DFT results

At the r²SCAN level, K2PuZrS4 [P2/m, No. 10] shows a magnetic moment of 0.0 μB per atom.
At the r²SCAN level, Cu3GeSe2S2 [C2, No. 5] shows a mean Bader effective charge QB of Cu of 0.53 e, a mean Bader effective charge QB of Ge of 1.13 e, a mean Bader effective charge QB of Se of -0.58 e and a mean Bader effective charge QB of S of -0.78 e.
According to r²SCAN+U, LaCoIrO6 [P312, No. 149] (T = 300 K) has a frequency at which the normalised accumulated lattice thermal conductivity reaches 50% of 67 cm^-1 and a frequency at which the normalised accumulated lattice thermal conductivity reaches 90% of 218 cm^-1.
According to r²SCAN, Ca2Ir2Si2B [C2/m, No. 12] has a (ρλ)_max (worst transport axis) of 57.8 ×10⁻¹⁶ Ω m².